Computed values

monoclinic Cs2Os2OF10 (P2/c, no. 13) | r2SCAN meta-GGA | E_hull: 0.0 meV atom⁻¹ | atomization energy per atom: 4.31 eV per atom | calculated density: 5.37 g/cm^3 | formation energy with SOC: -2.365 eV per atom
tetragonal Cs2RbIn9 (I-4m2, no. 119) | r2SCAN meta-GGA | E_hull: 2 meV atom⁻¹ | atomization energy per atom: 2.25 eV per atom | calculated density: 5.40 g/cm^3
BaAuScSe3 (P21/m) | r2SCAN+rVV10 | E_hull: 45 meV atom⁻¹ | atomization energy per atom: 4.68 eV per atom | calculated density: 6.74 g/cm^3 | formation energy with SOC: -1.616 eV per atom
trigonal CaAlSnH (P3m1, no. 156) | r2SCAN meta-GGA | E_hull: 13 meV atom⁻¹ | atomization energy per atom: 3.26 eV per atom | calculated density: 3.75 g/cm^3 | formation energy with SOC: -0.446 eV per atom
Sr(N3)Cl (P21/m) | r2SCAN meta-GGA | E_hull: 28 meV atom⁻¹ | atomization energy per atom: 4.52 eV per atom | calculated density: 3.23 g/cm^3
monoclinic GaAtCl (C2/m, no. 12) | r2SCAN+rVV10 | E_hull: 5 meV atom⁻¹ | calculated density: 4.99 g/cm^3 | formation energy with SOC: -0.737 eV per atom
Nb3P6TeO24 (R3) | r2SCAN meta-GGA | E_hull: 14 meV atom⁻¹ | atomization energy per atom: 5.65 eV per atom | calculated density: 3.29 g/cm^3 | formation energy with SOC: -2.406 eV per atom
triclinic PbCu2(SeO3)3 (P-1, no. 2) | r2SCAN meta-GGA | E_hull: 0.0 meV atom⁻¹ | atomization energy per atom: 3.82 eV per atom | calculated density: 5.53 g/cm^3 | formation energy with SOC: -0.878 eV per atom; vs measured: density = 5.61 g/cm³ (triclinic, single crystal, calculated from X-ray cell)
monoclinic Ag2RuBr4F2 (C2/m, no. 12) | r2SCAN+rVV10 | E_hull: 71 meV atom⁻¹ | atomization energy per atom: 3.09 eV per atom | calculated density: 5.75 g/cm^3
trigonal cerous oxide (Ce2O3) (P-3m1, no. 164) | r2SCAN+U | E_hull: 24 meV atom⁻¹ | calculated density: 6.87 g/cm^3; vs measured: density = 6.86 g/cm³ (hexagonal, 298 K)
orthorhombic CuHgSBr (Pbam, no. 55) | r2SCAN meta-GGA | E_hull: 17 meV atom⁻¹ | atomization energy per atom: 2.55 eV per atom | calculated density: 6.58 g/cm^3 | formation energy with SOC: -0.390 eV per atom; vs measured: CuHgSBr (orthorhombic): density = 6.58 g/cm³ (295 K, calculated from X-ray cell)
rhombohedral Na4BiIn3S8 (R-3m, no. 166) | r2SCAN meta-GGA | E_hull: 15 meV atom⁻¹ | atomization energy per atom: 3.37 eV per atom | calculated density: 4.30 g/cm^3 | formation energy with SOC: -1.011 eV per atom
monoclinic SrPTe3 (P2_1/c, no. 14) | r2SCAN+rVV10 | E_hull: 32 meV atom⁻¹ | atomization energy per atom: 3.38 eV per atom | calculated density: 5.08 g/cm^3 | formation energy with SOC: -0.781 eV per atom
tetragonal Tl2ZrF6 (P4_2/mnm, no. 136) | r2SCAN meta-GGA | E_hull: 44 meV atom⁻¹ | atomization energy per atom: 4.80 eV per atom | calculated density: 5.29 g/cm^3 | formation energy with SOC: -3.072 eV per atom
Cs2KRhF6 (Fm-3m) | r2SCAN meta-GGA | E_hull: 0.0 meV atom⁻¹ | atomization energy per atom: 3.96 eV per atom | calculated density: 4.66 g/cm^3; vs measured: density = 4.59 g/cm³ (elpasolite, powder)
tetragonal CuZnMnSnSe4 (I-4, no. 82) | r2SCAN+rVV10 | E_hull: 99 meV atom⁻¹ | atomization energy per atom: 3.47 eV per atom | calculated density: 5.23 g/cm^3 | formation energy with SOC: -0.528 eV per atom